Compound & Symmetry & Method & Result \\
\hline
Pd9Cd2In & P-3m1 & PBEsol & conventional cell volume (12 atoms) 186.3 Å³ \\
orthorhombic BaPbO$_{3}$ (barium lead oxide) & Imma & LDA & cell volume V (20 atoms) 312.4 Å³ \\
monoclinic MgZn$_{3}$O$_{4}$ (magnesium zinc oxide) & Cm & vdW-DF2 & unit-cell volume 207.2 Å³; number of atoms in the cell 16; volume per atom 12.95 Å³ \\
hexagonal intermetallic LaIrZn & P$\bar{6}$m2 & SOGGA & volume of the unit cell (3 atoms) 62.90 Å³ \\
cubic perovskite SrPdH$_{3}$ & - & r2SCAN & unit-cell volume (5 atoms) 55.90 Å³ \\
monoclinic NaAg$_{2}$Tl$_{3}$S$_{6}$ (sodium silver thallium sulfide) & C2/m & r2SCAN-L & unit-cell volume (24 atoms) 516.1 Å³ \\
monoclinic As$_{2}$Te$_{2}$Se & P2$_{1}$/c & r2SCAN+rVV10 & cell volume 579.4 Å³; number of atoms in the cell 20; volume per atom 28.97 Å³ \\
SrBi2W4O16 & C2/c & r2SCAN+rVV10 & volume of the conventional unit cell 1236 Å³; number of atoms in the cell 92; volume per atom 13.44 Å³ \\
Cd4Zn4S7Se & P3m1 & Stillinger-Weber (force field) & volume of the conventional unit cell (16 atoms) 359.0 Å³ \\
orthorhombic Ca$_{2}$NiP (calcium nickel phosphide) & Amm2 & LDA & unit cell volume (8 atoms) 161.8 Å³ \\
LaZrN2Cl & P3m1 & r2SCANh & conventional cell volume (Z = 1) 93.80 Å³ \\
Ga4PAs3 & P-43m & PET-OMat-S (machine-learned potential) & unit cell volume 184.4 Å³; number of formula units Z 1 \\